Calculated properties

r2SCAN + SOC gives p-type conduction in calcium gallate (No. 40) a Seebeck coefficient at 300 K (doping 1e+18 per cm³) of 557 μV/K, a Seebeck coefficient at 300 K (doping 1e+19 per cm³) of 360 μV/K, a Seebeck coefficient at 300 K (doping 1e+20 per cm³) of 176 μV/K and a Seebeck coefficient at 300 K (doping 1e+21 per cm³) of 54 μV/K.